DFT results

We ran r²SCAN + SOC on hole-type charge carriers in tetragonal Mg₃ZnO₄ (#123) and found that its Seebeck coefficient at 900 K (doping 1e+18 per cm³) is 702 μV/K, its Seebeck coefficient at 900 K (doping 1e+19 per cm³) is 504 μV/K, its Seebeck coefficient at 900 K (doping 1e+20 per cm³) is 306 μV/K and its Seebeck coefficient at 900 K (doping 1e+21 per cm³) is 114 μV/K.

We ran HSE06 + SOC on holes in Ag2GeS3 (Cmc21) and found that its Seebeck coefficient at 900 K (doping 1e+18 per cm³) is 715 μV/K, its Seebeck coefficient at 900 K (doping 1e+19 per cm³) is 517 μV/K, its Seebeck coefficient at 900 K (doping 1e+20 per cm³) is 322 μV/K and its Seebeck coefficient at 900 K (doping 1e+21 per cm³) is 152 μV/K.